Simulation summary

Calculations on La₃Al₂In₄ (C2/m) with PET-OMAD-S (machine-learned potential) yield a ΔE_f of -0.44 eV atom⁻¹.